[r2SCAN meta-GGA] LaSc11Al12N24 (space group Pm), (10-1) surface: specific surface energy = 1.74 J/m^2
[r2SCAN meta-GGA] Hf1 Zr7(21-31) surface (space group P-6m2, #187): specific surface energy = 1.89 J/m^2